Calculated properties

With r2SCAN+rVV10, we obtain for amorphous B52Si22Al16Zn10 oxide (remark: a learned potential made the glass) a vibrational contribution to the entropy at 300 K of 1.72 k_B per atom and an E_ZPE of 112 meV per atom. With DFT-r2SCAN, we obtain for La2Pt4Ga3Al (P-4m2) an energy above the ground-state hull of 6 meV per atom, a cohesive energy Ec of 5.37 eV/atom, a DOS at EF of 0.80 per eV per atom, an unrenormalized Sommerfeld coefficient γ0 of 18.9 mJ/(mol K²), a calculated density of 11.04 g/cm3 and an E_form (SOC) of -1.089 eV/atom. With DFT-r2SCAN, we obtain for Rb2WO4 (C2/m) a heat capacity Cv at 50 K of 62.3 J/(mol K), a heat capacity Cv at 100 K of 95.9 J/(mol K), a heat capacity Cv at 200 K of 126.0 J/(mol K), a heat capacity Cv at 298 K of 141.4 J/(mol K), a heat capacity Cv at 600 K of 162.4 J/(mol K) and a heat capacity Cv at 1000 K of 169.4 J/(mol K). With DFT-r2SCAN, we obtain for VPd5 (Amm2) an energy above the ground-state hull of 42 meV per atom, a cohesive energy Ec of 4.38 eV/atom, a DOS at EF of 0.89 per eV per atom, an unrenormalized Sommerfeld coefficient γ0 of 12.54 mJ/(mol K²) and a calculated density of 10.97 g/cm3. Calculations on Sr2YPt4Ga3 (P-4m2) with DFT-r2SCAN yield an energy above the ground-state hull of 55 meV per atom, a cohesive energy Ec of 4.86 eV/atom, a DOS at EF of 0.55 per eV per atom, an unrenormalized Sommerfeld coefficient γ0 of 12.9 mJ/(mol K²), a calculated density of 9.80 g/cm3 and an E_form (SOC) of -0.938 eV/atom. Calculations on YbU(PO4)2 (C2) with r2SCAN+U yield an energy above the ground-state hull of 0.0 meV per atom, a DOS at EF of 0.88 per eV per atom, an unrenormalized Sommerfeld coefficient γ0 of 25.0 mJ/(mol K²) and a calculated density of 6.60 g/cm3. With DFT-r2SCAN, we obtain for Mn3Rh4Ge (I4/mmm) an energy above the ground-state hull of 3 meV per atom, a cohesive energy Ec of 4.96 eV/atom, a DOS at EF of 0.52 per eV per atom, an unrenormalized Sommerfeld coefficient γ0 of 9.76 mJ/(mol K²) and a calculated density of 9.73 g/cm3. Calculations on Hf2AgIn3 (P4/mmm) with DFT-r2SCAN yield an energy above the ground-state hull of 38 meV per atom, a cohesive energy Ec of 3.97 eV/atom, a DOS at EF of 0.47 per eV per atom, an unrenormalized Sommerfeld coefficient γ0 of 6.72 mJ/(mol K²), a calculated density of 10.75 g/cm3 and an E_form (SOC) of -0.176 eV/atom. With r2SCAN+U, we obtain for spinel Ni2CoO4 (Fd-3m) an energy above the ground-state hull of 22 meV per atom, a DOS at EF of 0.31 per eV per atom, an unrenormalized Sommerfeld coefficient γ0 of 5.11 mJ/(mol K²) and a calculated density of 5.81 g/cm3. With r2SCAN+rVV10, we obtain for Al3AsTe3 (Cm) a heat capacity Cv at 50 K of 58.8 J/(mol K), a heat capacity Cv at 100 K of 102.2 J/(mol K), a heat capacity Cv at 200 K of 144.9 J/(mol K), a heat capacity Cv at 298 K of 159.6 J/(mol K), a heat capacity Cv at 600 K of 170.8 J/(mol K) and a heat capacity Cv at 1000 K of 172.9 J/(mol K). With DFT-r2SCAN, we obtain for HoAu (Cmcm) (remark: 4f levels left out) an energy above the ground-state hull of 0.0 meV per atom, a DOS at EF of 0.65 per eV per atom, an unrenormalized Sommerfeld coefficient γ0 of 3.04 mJ/(mol K²), a calculated density of 12.99 g/cm3 and an E_form (SOC) of -1.006 eV/atom. Calculations on KCu6Cl12 (R-3) with r2SCAN+U+rVV10 yield an energy above the ground-state hull of 28 meV per atom, a DOS at EF of 0.49 per eV per atom, an unrenormalized Sommerfeld coefficient γ0 of 21.8 mJ/(mol K²) and a calculated density of 3.32 g/cm3. Calculations on Sc3Cu2In (P4/mmm) with DFT-r2SCAN yield an energy above the ground-state hull of 21 meV per atom, a cohesive energy Ec of 4.07 eV/atom, a DOS at EF of 0.65 per eV per atom, an unrenormalized Sommerfeld coefficient γ0 of 9.24 mJ/(mol K²) and a calculated density of 5.56 g/cm3. Calculations on La2MgMnC (P4/mmm) with DFT-r2SCAN yield an energy above the ground-state hull of 45 meV per atom, a cohesive energy Ec of 4.23 eV/atom, a DOS at EF of 0.50 per eV per atom, an unrenormalized Sommerfeld coefficient γ0 of 5.85 mJ/(mol K²) and a calculated density of 5.17 g/cm3. With DFT-r2SCAN, we obtain for La2MgAu3Sn4 (P-4m2) an energy above the ground-state hull of 55 meV per atom, a cohesive energy Ec of 3.95 eV/atom, a DOS at EF of 0.35 per eV per atom, an unrenormalized Sommerfeld coefficient γ0 of 8.2 mJ/(mol K²), a calculated density of 9.20 g/cm3 and an E_form (SOC) of -0.673 eV/atom. Calculations on NbCoRuAl (F-43m) with DFT-r2SCAN yield an energy above the ground-state hull of 64 meV per atom, a cohesive energy Ec of 5.80 eV/atom, a DOS at EF of 0.34 per eV per atom, an unrenormalized Sommerfeld coefficient γ0 of 3.24 mJ/(mol K²) and a calculated density of 8.31 g/cm3. With DFT-r2SCAN, we obtain for CuCr5Se8 (F-43m) an energy above the ground-state hull of 17 meV per atom, a cohesive energy Ec of 3.72 eV/atom, a DOS at EF of 0.25 per eV per atom, an unrenormalized Sommerfeld coefficient γ0 of 8.3 mJ/(mol K²) and a calculated density of 5.50 g/cm3. With DFT-r2SCAN, we obtain for BaNi2Ga2 (Fddd) an energy above the ground-state hull of 52 meV per atom, a cohesive energy Ec of 3.77 eV/atom, a DOS at EF of 0.61 per eV per atom, an unrenormalized Sommerfeld coefficient γ0 of 7.20 mJ/(mol K²) and a calculated density of 6.47 g/cm3. With DFT-PBEsol, we obtain for half-Heusler LiAlSi a min. optical phonon freq. at Γ (imag. as negative) of 348.9 cm⁻¹, an average linear thermal expansion coefficient at 300 K of 11.59 ppm/°C, a mode-averaged Grüneisen parameter at T = 300 K of 1.124, an isobaric heat capacity Cp at T = 300 K of 63.75 J/(mol K) and a S_298.15 of 60.69 J/(mol K). With DFT-r2SCAN, we obtain for Ca5MgNi4 (C2/m) an energy above the ground-state hull of 78 meV per atom, a cohesive energy Ec of 3.11 eV/atom, a DOS at EF of 0.68 per eV per atom, an unrenormalized Sommerfeld coefficient γ0 of 16.0 mJ/(mol K²) and a calculated density of 3.04 g/cm3. With PBEsol+DMFT, we obtain for Ta5Co (P4/mmm) an electronic specific heat coefficient Cel/T of 15.756 mJ/(mol K²). Calculations on Ru5Ni (P4/mmm) (using the Fe5Ni cell parameters) with PBEsol+DMFT yield an electronic specific heat coefficient Cel/T of 18.120 mJ/(mol K²). Calculations on CoIr6B3 (P21/m) with DFT-r2SCAN yield an energy above the ground-state hull of 24 meV per atom, a cohesive energy Ec of 6.76 eV/atom, a DOS at EF of 0.42 per eV per atom, an unrenormalized Sommerfeld coefficient γ0 of 9.9 mJ/(mol K²), a calculated density of 17.19 g/cm3 and an E_form (SOC) of -0.142 eV/atom. With r2SCAN+rVV10, we obtain for AsIF3 (Pc) an energy above the ground-state hull of 45 meV per atom, a cohesive energy Ec of 3.23 eV/atom, a DOS at EF of 0.09 per eV per atom, an unrenormalized Sommerfeld coefficient γ0 of 1.10 mJ/(mol K²), a calculated density of 4.06 g/cm3 and an E_form (SOC) of -1.792 eV/atom.